the Fe-Pd-Bi compound FePd₁₂Bi₃ (P4/mmm) was studied in r2SCAN + SOC, where its spin magnetization μ₀M equals 0.18 T.
Within r2SCAN, scandium indium silicide (Sc₂InSi₂) (P4/mbm) is found to have a B0 of 94 GPa.
Within r2SCAN shifted to the HSE06 gap, silver aluminum oxide (AgAlO₂) (Pna2₁) is found to have a calculated blueshift of the absorption onset from the bandgap of 0.50 eV, an E_onset (direct absorption, α = 10/μm) of 5.05 eV, a direct contribution to the absorption coefficient at 589 nm of 0.00 per μm and an ideal PCE at 0.5 μm absorber thickness (direct transitions only) of 5.7 %.
Within r2SCAN, Nb4Sn2C (Pbam) is found to have an absorptive part of the interband relative permittivity at 3 eV of 16 and an absorptive part of the interband relative permittivity at 5 eV of 12.
calcium copper silver arsenide (Ca₂Cu₃AgAs₄) (P4̄m2) was studied in r2SCAN (remark: metallic, and in good metals electrons carry most of the heat), where its K/μ equals 2.93, its longitudinal sound velocity equals 4.48 km/s, its vt equals 2.17 km/s, its average elastic wave velocity vm equals 2.44 km/s, its θD equals 275 K and its κL,min equals 0.70 W/(m·K).
Within PET-OMat-S (machine-learned potential), the Ti-Al-Pt compound TiAl₂Pt (P4/mmm) is found to have a formation energy per atom of -0.8 eV per atom.
Within HSE06, O vacancy in perovskite YGaO3 (Pnma) (site 8d at 0.2 0.55 0.7) is found to have a trap level Et − Ev (+2/+1) of 3.50 eV, a trap depth Ec − Et (+2/+1) of 2.32 eV, a trap level Et − Ev (+1/0) of 3.64 eV, a donor ionization energy (+1/0) of 2.17 eV, a trap level Et − Ev (0/-2) of 5.35 eV and a trap depth Ec − Et (0/-2) of 0.47 eV.
Within r2SCAN, yttrium beryllium chromium sulfide (Y₃BeCrS₇) (P6₃) is found to have a principal EFG component Vzz at the Y site of -4.20 ×10²¹ V/m², an EFG asymmetry parameter η at the Y site of 0.59, a principal EFG component Vzz at the Be site of 0.105 ×10²¹ V/m², an EFG asymmetry parameter η at the Be site of 0.00, a Be NQCC (absolute value) of 0.134 MHz and a highest Be NQR frequency of 0.067 MHz.
magnesium palladium silicide (MgPd₂Si) (Cmcm) was studied in r2SCAN, where its color coordinate L* equals 80, its redness (a*) equals 1, its CIELAB b* (+ yellow, − blue) equals 5 and its CIELAB chroma C* equals 5.
Within r2SCAN, Mg2Au3Ga2 (C2/m) is found to have a NN Au–Ga separation of 2.62 Å and a NN Mg–Au separation of 2.72 Å.
Within r2SCAN+rVV10 shifted to the HSE06 gap, NH₄SCN (P2₁/c) is found to have a long-wavelength refractive index of 1.76, a high-frequency relative permittivity of 3.10, an index of refraction n for 589 nm light of 1.80, a long-wavelength Δn of 0.285, a birefringence (λ = 589 nm) of 0.315 and a reciprocal dispersive power of 28. When NH4SCN (P21/c) is measured, the refractive index is 1.546 (at 589 nm, least principal value, 298 K).
Mg2Fe2Ge2N (C2/m) (+1.5% biaxial strain in the (010) plane, other dimensions held) was studied in r2SCAN, where its average nearest-neighbor distance ⟨dNN⟩ equals 2.090 Å, its shortest center-to-vertex distance in the N coordination polyhedron equals 1.725 Å and its longest N bond length in the first coordination shell equals 1.725 Å.